Calculated properties

- HfMo2 in Fd-3m: TPSS electronic density of states near the Fermi level (within about 0.2 eV) 0.519 states/eV per atom
- hexagonal YZnSn in P6_3mc, No. 186, on the lattice of YAuSn: PBEsol+SOC electronic density of states near the Fermi level (within about 0.2 eV) 0.485 states/eV per atom
- D022 NbGa3: r2SCAN electronic density of states near the Fermi level (within about 0.2 eV) 0.138 states/eV per atom, unscreened plasma energy averaged over polarisation directions 2.144 eV, ħω_p,ab 2.088 eV, free-carrier plasma energy in the c direction 2.253 eV, directionally averaged resistivity–mean free path product 51.92 10⁻¹⁶ Ω m², ρλ perpendicular to the c-axis 59.51 10⁻¹⁶ Ω m²
- cubic LuPd2Pb in Fm-3m, No. 225, on the lattice of LuPd2Sn: PBEsol electronic density of states near the Fermi level (within about 0.2 eV) 0.431 states/eV per atom, average Fermi velocity 6.166 10⁵ m/s
- D022 titanium trialuminide, at 6 GPa: PBEsol electronic density of states near the Fermi level (within about 0.2 eV) 0.413 states/eV per atom, average Fermi velocity 4.741 10⁵ m/s, unscreened plasma energy averaged over polarisation directions 4.343 eV, ħω_p,ab 4.463 eV, free-carrier plasma energy in the c direction 4.095 eV, directionally averaged resistivity–mean free path product 14.01 10⁻¹⁶ Ω m²
- cubic niobium stannide, +0.5% biaxial strain in the (001) plane: LDA electronic density of states near the Fermi level (within about 0.2 eV) 1.387 states/eV per atom
- alpha-molybdenum diboride in P6/mmm, No. 191: r2SCAN electronic density of states near the Fermi level (within about 0.2 eV) 0.477 states/eV per atom, average Fermi velocity 6.636 10⁵ m/s, GH 174.6 GPa, modulus of elasticity (Hill average) 441.7 GPa, single-crystal elastic constant C11 625.2 GPa, single-crystal elastic constant C12 135.3 GPa [experiment: MoB2 (phase not stated): Young's modulus 569 GPa]
- orthorhombic MnCoB4 in Pmm2, No. 25, +2.4% biaxial strain in the (001) plane: PBE electronic density of states near the Fermi level (within about 0.2 eV) 0.267 states/eV per atom
- hexagonal TiMoCu2 in P-6m2, No. 187: PBE electronic density of states near the Fermi level (within about 0.2 eV) 0.972 states/eV per atom
- fcc copper: PW91 electronic density of states near the Fermi level (within about 0.2 eV) 0.303 states/eV per atom, average Fermi velocity 10.98 10⁵ m/s, unscreened plasma energy averaged over polarisation directions 8.951 eV, directionally averaged resistivity–mean free path product 6.779 10⁻¹⁶ Ω m² [experiment: plasma energy 9.3 eV (optical constants)]
- rhombohedral Li5Zr2 in R-3m, No. 166: r2SCAN electronic density of states near the Fermi level (within about 0.2 eV) 0.647 states/eV per atom, GH 13.01 GPa, modulus of elasticity (Hill average) 33.17 GPa, single-crystal elastic constant C11 46.74 GPa, single-crystal elastic constant C12 14.34 GPa, single-crystal elastic constant C13 12.32 GPa
- Ni3CdN in Pm-3m, +3% biaxial strain in the (001) plane, other dimensions held: AM05 electronic density of states near the Fermi level (within about 0.2 eV) 0.713 states/eV per atom, E_strain 26.59 meV atom⁻¹, average in-plane stress (tensile positive) 11.98 GPa
- cubic OsSi (osmium monosilicide) in Pm-3m, No. 221: MS2 electronic density of states near the Fermi level (within about 0.2 eV) 0.128 states/eV per atom
- A15 Ta3Si in Pm-3n, No. 223: PBEsol electronic density of states near the Fermi level (within about 0.2 eV) 1.047 states/eV per atom, GH 84.14 GPa, modulus of elasticity (Hill average) 222.9 GPa, single-crystal elastic constant C11 378.8 GPa, single-crystal elastic constant C12 128.4 GPa, single-crystal elastic constant C44 64.18 GPa
- ε-Ti2N in P42/mnm, +1.6% uniaxial strain along [110]: LDA electronic density of states near the Fermi level (within about 0.2 eV) 0.478 states/eV per atom, E_strain 3.499 meV atom⁻¹, uniaxial normal stress (compression negative) 6.227 GPa
- PtCoO2 in R-3m: PBEsol electronic density of states near the Fermi level (within about 0.2 eV) 0.169 states/eV per atom, average Fermi velocity 6.324 10⁵ m/s, unscreened plasma energy averaged over polarisation directions 4.598 eV, ħω_p,ab 5.630 eV, directionally averaged resistivity–mean free path product 21.56 10⁻¹⁶ Ω m², ρλ perpendicular to the c-axis 14.38 10⁻¹⁶ Ω m²